DFT results

HgCd3Se4 in Pmn2_1, V_Cd defect, Wyckoff site 4b, x = 0.25, y = 0.67, z = 0.0 by HSE (remark: further charges may be stable) → E(2+/0) - E_VBM 0.43 eV, E_CBM - E(2+/0) 0.71 eV, E(0/2-) - E_VBM 0.70 eV, E_CBM - E(0/2-) 0.44 eV
ZnInAsTe in R3m by AMSET without the carriers' screening of phonons (r2SCAN's bands fitted to HSE06's, with spin-orbit coupling) → AMSET thermopower at n = 10¹⁹ cm⁻³ and T = 900 K -137 μV K⁻¹, polar optical phonon scattering rate of electrons in the pure crystal at 900 K 38.6 per ps, fraction of electron scattering due to polar phonons in the pure crystal at 900 K 92 %, AMSET n-type conductivity at 900 K for n = 10¹⁹ cm⁻³ 442 S/cm
Ag4ZrS4 in I-42m by r²SCAN → second-order elastic constant C11 87.2 GPa, second-order elastic constant C12 42.2 GPa, second-order elastic constant C13 38.0 GPa, second-order elastic constant C33 44.8 GPa, second-order elastic constant C44 9.2 GPa, second-order elastic constant C66 29.1 GPa
RuSi (ruthenium monosilicide) in Pnma by GGA-PBEsol → magnetic moment per atom 0.0 μB/atom
Rb2Li2HfO4 in C2/m by r2SCAN shifted to the HSE06 gap → photon energy at which the direct absorption coefficient reaches 1 μm⁻¹ 5.67 eV, computed onset energy in excess of the band gap Eg 0.29 eV, photon energy at which the direct absorption coefficient reaches 10 μm⁻¹ 6.52 eV, α at 589 nm (direct transitions only) 0.00 per μm, ideal solar cell efficiency for a 0.5 μm thick absorber with direct absorption only 0.0 %
Ca4MgPdSi2 in I4/mcm, (321)-oriented surface by GGA-PBEsol → electron work function 3.2 eV
BeSnPSb in Cc by HSE (remark: without LO-TO splitting) → highest optical phonon frequency at Γ 574 cm-1
Ag2ZnSiSe2S2 in C2 by GGA-PBEsol → heat of formation -0.4 eV/atom
Ca3In2Si4 in C2/m by r²SCAN → second-order elastic constant C11 59.0 GPa, second-order elastic constant C12 54.9 GPa, second-order elastic constant C13 25.7 GPa, second-order elastic constant C22 111 GPa, second-order elastic constant C23 28.9 GPa, second-order elastic constant C33 104 GPa
L12 TmIn3 by BLYP → heat of formation -0.3 eV/atom
ScZr4In in Cmmm by rev-vdW-DF2 → computed band gap 0.0 eV
Cu2ZnSnTe2Se2 in C2 by r2SCAN+rVV10 → density of states at the Fermi level with spin-orbit coupling 0.009 per eV per atom
antifluorite disodium sulfide by r2SCAN shifted to the HSE06 gap → photon energy at which the direct absorption coefficient reaches 10 μm⁻¹ 4.24 eV, α at 589 nm (direct transitions only) 0.00 per μm, ideal solar cell efficiency for a 0.5 μm thick absorber with direct absorption only 1.1 %
Hf2Zn2Ga in P4/mbm by GGA-PBEsol → electronic DOS in a window of about ±0.2 eV centered on the Fermi energy 0.471 states/eV per atom
Au3Ag in P-6m2 by r²SCAN → average volume per atom 17 Å³ per atom
NaCrVF6 in P-31c by r2SCAN+U → Na-site Vzz 0.032 ×10²¹ V/m², asymmetry parameter of the electric field gradient at Na 0.00, absolute value of eQV_zz/h at the sodium nucleus 0.081 MHz, frequency of the uppermost Na NQR line 0.040 MHz, Cr-site Vzz 0.99 ×10²¹ V/m², asymmetry parameter of the electric field gradient at Cr 0.00
In2SnS in Pmn2_1 by r²SCAN → heat of formation -0.3 eV/atom
LiBaPuS3 in Cmcm by r2SCAN shifted to the HSE06 gap → refractive index along the a axis at 589 nm 2.76, refractive index along the b axis at 589 nm 2.30, refractive index for 589 nm light polarised parallel to the c-axis 2.40
ThSn2 in Cmcm by r²SCAN → ⟨ε2^inter⟩ (800–2500 nm) 41
Ba3SrU2O9 in C2 by r2SCAN+U → bulk modulus B 105 GPa
MnNiP in Pnma by r2SCAN, for the best-conducting or the mean polarisation (remark: above a zero of ε1 at 0.93 eV that is too damped to count) → lowest plasmon energy for the most conductive or the average polarisation 20.96 eV
BaCo2N2 in I4/mcm by r2SCAN+rVV10 → bulk modulus B 94 GPa
Ta2RhSi2 in C2/m by r²SCAN → Rh-site Vzz 4.05 ×10²¹ V/m², asymmetry parameter of the electric field gradient at Rh 0.69
Hf4NiGe in I422 by r²SCAN → interband part of Im ε(ω) at a photon energy of 0.5 eV 84, interband part of Im ε(ω) at a photon energy of 0.75 eV 64, interband part of Im ε(ω) at a photon energy of 1 eV 45, interband part of Im ε(ω) at a photon energy of 1.25 eV 37, interband part of Im ε(ω) at a photon energy of 1.5 eV 26, interband part of Im ε(ω) at a photon energy of 2 eV 14